Calculated properties

| Formula | Symmetry | Theory | Remark | Result |
|---|---|---|---|---|
| KSi3As3 | Pbam | r²SCAN | - | total magnetic moment per formula unit 0.00 μB |
| Li3AuO | Pm-3m | r2SCAN+rVV10 | - | net moment per formula unit 0.00 μB |
| NiTi₃Si₈ | P4/mmm | r²SCAN | - | magnetic moment 0.00 μB per formula unit |
| FeTiSb | P6₃mc | HSE | doubtful; other calculations of this phase find no net moment | magnetic moment 1.57 μB per formula unit |
| Sn₄Si | P3 | r²SCAN | - | total magnetic moment 0.00 μB per formula unit |
| HCl | P6₃/m | r2SCAN+rVV10 | - | net moment 0.00 μB/formula unit |
| IrNi₂ | Cmcm | r²SCAN | - | magnetic moment per formula unit 2.4 μB |
| inverse perovskite BaLiF₃ | - | HSE | - | net moment 0.00 μB/formula unit |